{"formula": "Sr₂Ag₂SiGe", "sg": "Pmm2, #25", "xc": "DFT-PBEsol", "cell volume V [Å³]": 140.9, "number of formula units Z": 1}
{"formula": "ScMoMn", "sg": "Imma, #74", "xc": "DFT (r2SCAN)", "cell volume V (Z = 4) [Å³]": 203.2}
{"formula": "CaLaPd₂Si₄", "sg": "Amm2, #38", "xc": "DFT (r2SCAN)", "cell volume V [Å³]": 307.1, "number of atoms in the cell": 16, "volume per atom [Å³]": 19.19}
{"formula": "Hg2SeTe", "sg": "P3m1", "xc": "Stillinger-Weber (force field)", "cell volume V [Å³]": 246.7, "number of atoms in the cell": 8, "volume per atom [Å³]": 30.84}
{"formula": "yttrium trifluoride", "sg": "Pm3̄m, #221", "xc": "r²SCAN+rVV10", "cell volume V [Å³]": 81.96, "number of formula units Z": 1}
{"formula": "Na2V2O3S3", "sg": "R3m", "xc": "DFT-PBE", "cell volume V (hexagonal axes) [Å³]": 447.9, "number of atoms in the cell": 30}
{"formula": "YNb₃O₉", "sg": "P2₁/m, #11", "xc": "DFT (r2SCAN)", "cell volume V (Z = 2) [Å³]": 321.1}
{"formula": "Ti5TaRu6", "sg": "Cmmm", "xc": "DFT (r2SCAN)", "cell volume V [Å³]": 352.4, "number of atoms in the cell": 24}
{"formula": "ZrTi₂Pt₂NiGe₃", "sg": "Imm2, #44", "xc": "PET-OMat-S+D3(BJ) (machine-learned potential)", "cell volume V [Å³]": 307.7, "number of atoms in the cell": 18, "volume per atom [Å³]": 17.09}
{"formula": "InGaS₃", "sg": "P6₁, #169", "xc": "DFT-PBEsol", "cell volume V [Å³]": 699.8, "number of atoms in the cell": 30, "volume per atom [Å³]": 23.33}
{"formula": "CaAuTiNbO₆", "sg": "R3, #146", "xc": "DFT (r2SCAN)", "cell volume V (hexagonal axes) [Å³]": 359.4, "number of formula units Z": 3}
{"formula": "titanium monohydride", "sg": "Fm3̄m, #225", "xc": "DFT (r2SCAN)", "cell volume V (8 atoms) [Å³]": 72.72, "volume per atom [Å³]": 9.090}